DFT results

With GGA-PBEsol, we obtain for K$_3$LaTb$_2$S$_6$ (#12) (remark: another spin order may be lower) a net magnetic moment of 12.0 μB per formula unit.
With r2SCAN+rVV10, we obtain for Sr$_2$EuBiO$_6$ (#148) (remark: the magnetic order is undecided) a net moment per formula unit of 6.0 μB.
With r²SCAN, we obtain for Ac$_4$IrCTeI (#156) a total spin moment of 0.00 μB per formula unit.
Calculations on Fe$_3$CoPdAu (#38) with r²SCAN (remark: another spin order may be lower) yield a magnetic moment per formula unit of 10.94 μB.
With r²SCAN, we obtain for Sr$_2$YWO$_6$ (#14) a net moment of 0.00 μB per formula unit.
Calculations on Lu2Y2ScGe3 (R-3m) with r²SCAN yield a net magnetic moment of 0.00 μB/formula unit.
Calculations on Cs$_3$MnCl$_5$ (#140) with r2SCAN+U (remark: the magnetic order is undecided) yield a magnetic moment per formula unit of 5.00 μB.
Calculations on Er2Os3Ir (P63/mmc) with r²SCAN (remark: 4f moments left out) yield a net moment of 0.00 μB per formula unit.